Computed values

DFT (LDA) run on H8TiN2F6 [P-3m1] finished: cell volume V = 125.5 Å³, number of atoms in the cell = 17
CHGNet 0.3.0 (machine-learned potential) run on Fe-Pd-Pt-Ni compound FePdPt2Ni4 [#115] finished: unit cell volume = 204.9 Å³, number of formula units Z = 2, volume per atom = 12.81 Å³
DFT-PBE run on ordered PbTe0.5S0.5 [#166] finished: unit cell volume (hexagonal axes) = 372.1 Å³, number of atoms in the cell = 12
PET-OMat-S (machine-learned potential) run on TiTa4Mo [P-1] finished: unit cell volume (6 atoms) = 105.8 Å³
DFT-PBEsol run on Cd6S5Se [#156] finished: cell volume V (Z = 1) = 304.3 Å³, volume per atom = 25.36 Å³
DFT (LDA) run on Al4PAsSb2 [#115] finished: volume of the conventional unit cell = 196.5 Å³, number of formula units Z = 1
DFT-r2SCAN run on K2SiAsP [#46] finished: volume of the conventional unit cell (Z = 4) = 568.3 Å³, volume per atom = 28.42 Å³
DFT-r2SCAN run on manganese cobalt aluminum silicide (Mn2Co4AlSi) [#123] finished: cell volume = 88.72 Å³, number of formula units Z = 1
PET-OMAD-S (machine-learned potential) run on Cd3BeSe3Te [#156] finished: cell volume (Z = 1) = 212.8 Å³
r2SCAN+rVV10 run on perovskite strontium cerium oxide finished: conventional cell volume (20 atoms) = 315.6 Å³
DFT-r2SCAN run on zirconium cobalt selenide (Zr4CoSe8) [#12] finished: cell volume (Z = 2) = 603.6 Å³
DFT-r2SCAN run on cobalt platinum silicide (CoPtSi4) [#123] finished: unit cell volume = 84.49 Å³, number of formula units Z = 1